- Ag5Si (P-62m): vdW-DF3-opt2 average DOS within approximately ±0.2 eV of the Fermi level 0.349 states/eV per atom
- Na2FeIO6 (P2_1/c): r2SCAN main component Vzz of the EFG tensor at Na -0.71 ×10²¹ V/m², asymmetry parameter η of the Na EFG tensor 0.70, magnitude of e²qQ/h at the Na site 1.79 MHz, Na NQR frequency ν_NQR (highest line) 0.965 MHz, main component Vzz of the EFG tensor at Fe 0.46 ×10²¹ V/m², asymmetry parameter η of the Fe EFG tensor 0.86
- NbN (P-62m): LDA average DOS within approximately ±0.4 eV of the Fermi level 0.173 states/eV per atom
- La5Al2Sn2 (Cmce): r2SCAN Al–Al nearest-neighbor distance 2.66 angstrom, closest La–Sn contact distance 3.28 angstrom
- ScIn3S6 (R3): r2SCAN E_f -1.1 eV/atom
- LaPt2GaAl (P4/nmm): r2SCAN (remark: elastically unstable) elastic constant C11 125 GPa, elastic constant C12 109 GPa, elastic constant C13 117 GPa, elastic constant C33 167 GPa, elastic constant C44 49.3 GPa, elastic constant C66 -24.2 GPa
- Au2RuO5 (Imma): r2SCAN crystallographic density Dx 8.26 g/cm3, decomposition energy ΔEd (compound minus competing phases) 34 meV atom⁻¹, cohesive energy of the solid 3.92 eV/atom
- SrGa2I4 (C2/m): r2SCAN+rVV10 hull distance 116 meV atom⁻¹, cohesive energy of the solid 2.92 eV/atom, crystallographic density Dx 4.32 g/cm3, E_form (SOC) -0.930 eV/atom
- Ta4MoWFe2 (P4/mmm), 2 + 2 superlattice: PBEsol average DOS within approximately ±0.4 eV of the Fermi level 0.720 states/eV per atom, spin polarization near the Fermi level 17.45 %, orbital moment of the most magnetic element 0.059 μB
- leiteite (ZnAs2O4), Dy_{Zn} defect, in the growth that favours it most: r2SCAN+rVV10 with HSE06 band edges E_form (EF at midgap) 1.51 eV
- Sc3Cu2Ag3 (P-62m): r2SCAN Bader partial charge averaged over Sc sites 1.57 e, Bader partial charge averaged over Cu sites -1.15 e, Bader partial charge averaged over Ag sites -0.80 e
- CdCl2/MoS2 vdW heterojunction: r2SCAN+rVV10 with HSE06 band edges (remark: this method failed a lab check: barrier for holes) valence band step from the top layer to the bottom layer 2.68 eV